DFT results

* YO(OH) [Cmc2<sub>1</sub>, No. 36]: r2SCAN+rVV10 unit cell volume 205.0 Å³, number of atoms in the cell 16, volume per atom 12.81 Å³
* InGa<sub>3</sub>P<sub>3</sub>Sb [P3m1, No. 156]: SevenNet-0 (machine-learned potential) cell volume V 193.2 Å³, number of formula units Z 1, volume per atom 24.15 Å³
* AgAlSe<sub>2</sub> [P4<sub>2</sub>/m, No. 84]: DFT-LDA conventional cell volume 209.5 Å³, number of atoms in the cell 8
* La7Al [Fm-3m]: GGA-PBEsol conventional cell volume 994.6 Å³, number of atoms in the cell 32
* Ag<sub>6</sub>Ga [R-3, No. 148]: r2SCAN meta-GGA unit cell volume (hexagonal axes, 21 atoms) 361.2 Å³
* HfSn<sub>2</sub>O<sub>6</sub> [P-3m1, No. 164]: MACE-MPA-0 (machine-learned potential) conventional cell volume (9 atoms) 98.85 Å³
* InBN<sub>2</sub> [P-4m2, No. 115]: PET-MAD-S 1.6 (machine-learned potential) cell volume V (Z = 1) 39.78 Å³, volume per atom 9.944 Å³
* CO<sub>2</sub> [C2/c, No. 15]: r2SCAN meta-GGA unit-cell volume 331.1 Å³, number of formula units Z 16, volume per atom 6.897 Å³
* ZrMnFeSi2 [I-4m2]: r2SCAN meta-GGA cell volume (Z = 2) 143.9 Å³
* NaCoCrF<sub>6</sub> [R3, No. 146]: r2SCAN+U volume of the unit cell (hexagonal axes, 27 atoms) 339.1 Å³
* Zn2GeO4 [Pnma]: HSE06 hybrid DFT unit cell volume (28 atoms) 374.9 Å³
* ordered ZnS<sub>0.8</sub>Te<sub>0.2</sub> [I-4, No. 82]: GGA-PBEsol cell volume V 414.5 Å³, number of atoms in the cell 20
* CaZnHf<sub>2</sub>O<sub>6</sub> [Imm2, No. 44]: r2SCAN meta-GGA volume of the conventional unit cell 244.2 Å³, number of atoms in the cell 20
* NaTlFe<sub>2</sub>Te<sub>4</sub> [C2, No. 5]: r2SCAN meta-GGA (remark: doubtful: it relaxed to a cell whose proportions differ from the given one's by over 8%) unit cell volume (16 atoms) 511.1 Å³
* LaHfNbO<sub>6</sub> [P-31c, No. 163]: SevenNet-0 (machine-learned potential) unit-cell volume (18 atoms) 261.9 Å³, volume per atom 14.55 Å³
* RbAsF<sub>6</sub> [R-3, No. 148]: DFT-LDA cell volume (hexagonal axes) 317.3 Å³, number of atoms in the cell 24